Calculated properties

Ge₂MoN₄ (space group Imma, #74)
functional: r²SCAN
magnetic moment per formula unit: 0.00 μB